Simulation summary

1. tetragonal CoPd5P (space group P4/mmm): r2SCAN resistivity times mean free path along worst axis 16.9 ×10⁻¹⁶ Ω m², spin polarisation of current 31 %